Calculated properties

With DFT (PBEsol), we obtain for tetragonal Sc2HfZrRh12 [#139] a mean atomic volume of 14.7 Å^3/atom.